First-principles data

Within r2SCAN, Ba3TeS2 (Pnma) is found to have a unit cell volume (24 atoms) of 878.9 Å³ and a volume per atom of 36.62 Å³. Within r2SCAN, magnesium hydride (I4_1/amd) is found to have a unit cell volume (12 atoms) of 134.3 Å³. Ba2Sr2Ga3 (C2/m) was studied in r2SCAN, where its unit cell volume equals 506.4 Å³ and its number of formula units Z equals 2. Within r²SCAN+rVV10, InB3N3Sb (P3m1) is found to have a unit cell volume (8 atoms) of 83.92 Å³. Within r2SCAN, Ba2Pd6GeSb (C2/m) is found to have a unit cell volume (Z = 2) of 459.8 Å³. Within SevenNet-0 (machine-learned potential), Y6ScAlN8 (C2/m) is found to have a unit cell volume of 436.6 Å³ and a number of formula units Z of 2. Within PBEsol, ZnSnPAs (P3m1) is found to have a unit cell volume of 94.46 Å³ and a number of atoms in the cell of 4. Within PBEsol, Nb3AlC2N2 (Cm) is found to have a unit cell volume (16 atoms) of 170.7 Å³.